DFT results

Sc4ZrRu5 (P4/mmm), (101) facet, 12.5 Å thick film | DFT (PBEsol) | calculated band gap 0.0 eV
ScAs3Te6 (P2_1/m) | r2SCAN+rVV10 | formation energy -0.3 eV/atom
Pd9Au2Zn (P4/mmm) | r2SCAN meta-GGA | mean Bader basin volume (Pd) 15.2 Å³ | mean Bader basin volume (Au) 17.2 Å³ | mean Bader basin volume (Zn) 11.1 Å³
La2O2Te (P-3m1) | DFT (PBEsol) | density 6.652 g/cm³ | mean distance to the nearest neighbour 2.552 Å | lattice constant a 4.099 Å | lattice constant c 7.503 Å | mean distance from the La site to its 4 nearest neighbours 2.425 Å
CuMg2IrO6 (P2_1/c) | r2SCAN meta-GGA | calculated band gap 0.0 eV
Sb2TeO6 (Cmce) | DFT (PBEsol) | volume 13 Å³/atom
WO3 (Pmn21) | r2SCAN meta-GGA | bulk modulus 130 GPa; vs experiment: WO3 (P21/c): bulk modulus 27 GPa
Cs2Au3Br (P-3m1) | rev-vdW-DF2 | density 7.26 g/cm³ | energy above competing phases 31 meV/atom | states at Fermi level 0.22 per eV per atom
Ba2GeSi3O10 (P2_1) | r2SCAN meta-GGA | elastic constant (C46) -0.2 GPa
antifluorite disodium oxide | r2SCAN meta-GGA | vibrational free energy (50 K) 45 meV/atom | vibrational free energy (100 K) 44 meV/atom | vibrational free energy (200 K) 32 meV/atom | vibrational free energy (298 K) 12 meV/atom | vibrational free energy (600 K) -92 meV/atom | vibrational free energy (1000 K) -289 meV/atom
Sc4ZnCuGa2 (P4/mmm) | r2SCAN-L | density of states within about 0.2 eV of the Fermi level 0.730 states/eV per atom
Cd2HgZnTe4 (P3m1) | DFT (PBEsol) | shear modulus (Hill average) 15.11 GPa | Young's modulus (Hill average) 40.55 GPa | elastic constant C11 62.75 GPa | elastic constant C12 34.02 GPa | elastic constant C13 28.19 GPa
ZrGa2 (P6/mmm), [0001]–[11-20] shear strain: +4.5% | r2SCAN meta-GGA | lowest optical phonon at the zone centre (negative if imaginary) 20.89 cm⁻¹
C15H10ClFO (P-1) | r2SCAN+rVV10 shifted to the HSE06 gap | onset of direct absorption at 10 per μm 3.23 eV | direct absorption at 589 nm 0.00 per μm | efficiency of an ideal solar cell 0.5 μm thick by direct absorption 4.0 %
magnesium metastannate (R3c), missing O atom, Δμ at the growth limit of lowest defect ΔHf | r2SCAN with HSE06 band edges (remark: further charges may be stable) | formation energy with Fermi level in mid gap 0.63 eV
LaPdP (P6_3/mmc) | r2SCAN meta-GGA | field gradient Vzz (La) -1.81 ×10²¹ V/m² | field gradient's asymmetry (La) 0.00 | quadrupole coupling size (La) 9.01 MHz | highest NQR line (La) 1.93 MHz | field gradient Vzz (P) -3.68 ×10²¹ V/m² | field gradient's asymmetry (P) 0.00
CrTeS (F-43m) | r2SCAN meta-GGA | calculated band gap 0.0 eV
Ba2AgB2Se6 (C2/m) | r2SCAN meta-GGA | volume 27 Å³/atom
TaAl (P2_1/m) | HSE06 hybrid DFT | calculated band gap 0.0 eV; vs experiment: TaAl (phase not stated): band gap 0 eV (metallic, no gap)
Hg2CdSe2S (Cmc2_1) | r2SCAN meta-GGA | formation energy -0.4 eV/atom
Ca2ZnBi2 (Cmc2_1) | HSE06 + SOC | undoped carriers of each sign (300 K) 2.3e+19 per cm³ | undoped carriers of each sign (600 K) 3.4e+19 per cm³ | undoped carriers of each sign (900 K) 5e+19 per cm³
Ba2(CN2)Br2 (C2/m) | r2SCAN+rVV10 | hole mass (along a) 6.3 m_e | hole mass (along b) 9.4 m_e | hole mass (normal to the ab plane) 27 m_e
Ag3InO6 (C2/m) | r2SCAN meta-GGA | shear modulus 29 GPa | Young's modulus 80 GPa
AgSbSeS (R3m) | PET-OMAD-S (machine-learned potential) | shear modulus (Hill average) 21.04 GPa | Young's modulus (Hill average) 57.29 GPa | elastic constant C11 107.5 GPa | elastic constant C12 57.78 GPa | elastic constant C13 56.10 GPa | elastic constant C33 77.65 GPa
CsAgCl3 (I4/mmm) | r2SCAN+rVV10 | interband ε2 (0.5 eV) 35 | interband ε2 (0.75 eV) 16 | interband ε2 (1 eV) 8.1 | interband ε2 (1.25 eV) 3.3 | interband ε2 (1.5 eV) 2.6 | interband ε2 (2 eV) 1.3
Li3Ga2N3 (R-3m) | HSE06 hybrid DFT | formation energy -0.5 eV/atom
K2EuGeSe5 (P2_1/c) | r2SCAN meta-GGA | calculated least direct gap 0.28 eV; vs experiment: band gap 1.84 eV (monoclinic)
Pd5Ag2 (C2/c) | PET-OMat-S (machine-learned potential) | bulk modulus 138 GPa
CeRuIn (C2/m) | r2SCAN meta-GGA | permittivity at 633 nm (ε1) 5.8 | permittivity at 633 nm (ε2) 18
Ti3Ni4Bi2Sb2 (I-42m), electrons | r2SCAN + SOC (remark: The undoped crystal's own electrons and holes change the coefficient by 10 μV/K or more up to 10¹⁹ per cm³ at 600 K and up to 10²⁰ at 900 K, and the second set's often at heavier doping and lower temperature too. Those values hang on the gap, and on giving electrons and holes the same relaxation time. HSE06 gives these bands a gap of 0.63 eV) | Seebeck coefficient at 600 K (doping 1e+18 per cm³) -247 μV/K | Seebeck coefficient at 600 K (doping 1e+19 per cm³) -492 μV/K | Seebeck coefficient at 600 K (doping 1e+20 per cm³) -313 μV/K | Seebeck coefficient at 600 K (doping 1e+21 per cm³) -142 μV/K
RhTeI (C2/m) | r2SCAN+rVV10 | field gradient Vzz (Rh) -2.22 ×10²¹ V/m² | field gradient's asymmetry (Rh) 0.43 | field gradient Vzz (Te) -11.8 ×10²¹ V/m² | field gradient's asymmetry (Te) 0.83 | field gradient Vzz (I) 14.5 ×10²¹ V/m² | field gradient's asymmetry (I) 0.13
InGa2B2Bi5 (R3m), +3.6% biaxial strain in the (0001) plane | SCAN | density of states within about 0.2 eV of the Fermi level 0.205 states/eV per atom